According to PBEsol+D3, B3 AlAs (-3.6% axial strain along [110] at fixed cross-section) has a reciprocal of the direction-averaged inverse hole effective mass of 0.244 m0.
At the DFT-LDA level, GaAl2P3 [I-4m2] (ε_[001] = +1.6%, uniaxial) shows a reciprocal of the direction-averaged inverse hole effective mass of 0.299 m0, an E_strained − E_unstrained of 1.445 meV per atom and a uniaxial normal stress (compression negative) of 1.471 GPa.
According to vdW-DF, NaAgGeO3 [Pmm2] (remark: doubtful) has a reciprocal of the direction-averaged inverse hole effective mass of 1.221 m0.
At the r2SCAN+rVV10 level, BiVC2 [P6_3mc] (remark: doubtful: the gap is so narrow that the bands may be inverted) shows a reciprocal of the direction-averaged inverse hole effective mass of 0.443 m0.
At the DFT-LDA level, B2NP [P-4m2] (-1% isotropic strain within the (001) plane) shows a reciprocal of the direction-averaged inverse hole effective mass of 0.304 m0.
At the GLLB-SC level, rhombohedral GeTe (+1% isotropic strain within the (0001) plane) shows a reciprocal of the direction-averaged inverse hole effective mass of 0.235 m0. Measurements on GeTe (R3m) find a hole mass of 0.3 m_e (2e+20 carriers per cm³, density-of-states).
At the r²SCAN level, zinc blende AlP [F-43m] (under an applied pressure of 1.5 GPa) shows a reciprocal of the direction-averaged inverse hole effective mass of 0.362 m0.
According to TPSS, KYZr2O6 [P4/mmm] has a reciprocal of the direction-averaged inverse hole effective mass of 1.593 m0.
According to DFT-LDA, InAlN2 [Cm] (ε_[100] = -3%, uniaxial) has a reciprocal of the direction-averaged inverse hole effective mass of 0.428 m0, an E_strained − E_unstrained of 8.144 meV per atom and a uniaxial normal stress (compression negative) of -6.654 GPa.
According to r²SCAN, InGa2P2As [P3m1] has a reciprocal of the direction-averaged inverse hole effective mass of 0.170 m0.
At the LDA (VWN) level, ScInN2 [R3m] shows a reciprocal of the direction-averaged inverse hole effective mass of 0.929 m0.
According to r2SCAN+rVV10, SrBaZr2O6 [P4/mmm] (remark: doubtful) has a reciprocal of the direction-averaged inverse hole effective mass of 1.266 m0.
At the GGA-PBEsol level, GaAlN2 [Pmc21] shows a reciprocal of the direction-averaged inverse hole effective mass of 0.604 m0.
At the rSCAN level, zinc blende BeSe (-2.25% isotropic strain within the (001) plane) shows a reciprocal of the direction-averaged inverse hole effective mass of 0.360 m0, an E_strained − E_unstrained of 8.627 meV per atom and an average in-plane normal stress (+ tensile, − compressive) of -3.623 GPa.
At the GGA-PBEsol level, CdS [P6_3mc] shows a reciprocal of the direction-averaged inverse hole effective mass of 0.304 m0. In experiments on CdS (wurtzite, P63mc), the hole mass is 0.8 m_e.
According to GGA-PBEsol, GaAlPSb [R3m] (remark: doubtful: the gap is so narrow that the bands may be inverted) has a reciprocal of the direction-averaged inverse hole effective mass of 0.130 m0.
According to WC, Ga2AlBN4 [P-42m] has a reciprocal of the direction-averaged inverse hole effective mass of 0.612 m0.
According to r²SCAN, RbLi3I4 [Pm-3m] has a reciprocal of the direction-averaged inverse hole effective mass of 0.805 m0.
According to PBE+D3, 2H-SnS2 [P-3m1] has a reciprocal of the direction-averaged inverse hole effective mass of 0.635 m0.
According to GGA-PBE, Sn3Si2GeO12 [P1] (remark: doubtful) has a reciprocal of the direction-averaged inverse hole effective mass of 7.369 m0.
At the GGA-PBE level, Ge3Hf3N8 [P-6] shows a reciprocal of the direction-averaged inverse hole effective mass of 1.266 m0.
According to GGA-PBEsol, LuGdO3 [P3m1] has a reciprocal of the direction-averaged inverse hole effective mass of 0.899 m0 and a max. atomic spin moment m_s of 6.772 μ_B.
According to GGA-PBEsol, ScInYN3 [P3m1] (remark: doubtful) has a reciprocal of the direction-averaged inverse hole effective mass of 0.412 m0.
According to GGA-PBEsol, CsLi3F4 [Pm-3m] (remark: doubtful) has a reciprocal of the direction-averaged inverse hole effective mass of 0.885 m0.